Calculated properties

## monoclinic Li4O6SbSc [C2]
r²SCAN shifted to the HSE06 gap results
direct absorption edge (α = 1 μm⁻¹): 5.76 eV
calculated excess of the optical onset over the energy gap: 0.20 eV
direct absorption edge (α = 10 μm⁻¹): 6.20 eV
589 nm absorption coefficient due to k-conserving transitions: 0.00 per μm
ideal solar cell efficiency for a 0.5 μm thick absorber with direct absorption only: 0.0 %

## orthorhombic Br4LiNa2Tl [Cmcm]
r²SCAN shifted to the HSE06 gap + SOC results
direct absorption edge (α = 1 μm⁻¹): 4.61 eV
calculated excess of the optical onset over the energy gap: 0.12 eV
direct absorption edge (α = 10 μm⁻¹): 4.70 eV
589 nm absorption coefficient due to k-conserving transitions: 0.00 per μm
ideal solar cell efficiency for a 0.5 μm thick absorber with direct absorption only: 0.0 %

## triclinic F3Ge3O4P [P1]
r²SCAN shifted to the HSE06 gap results
direct absorption edge (α = 1 μm⁻¹): 5.58 eV
calculated excess of the optical onset over the energy gap: 0.26 eV
direct absorption edge (α = 10 μm⁻¹): 5.63 eV
589 nm absorption coefficient due to k-conserving transitions: 0.00 per μm
ideal solar cell efficiency for a 0.5 μm thick absorber with direct absorption only: 0.0 %

## rhombohedral InO3Sb [R-3]
r²SCAN+rVV10 shifted to the HSE06 gap results
direct absorption edge (α = 1 μm⁻¹): 4.27 eV
calculated excess of the optical onset over the energy gap: 0.06 eV
direct absorption edge (α = 10 μm⁻¹): 4.35 eV
589 nm absorption coefficient due to k-conserving transitions: 0.00 per μm
ideal solar cell efficiency for a 0.5 μm thick absorber with direct absorption only: 0.0 %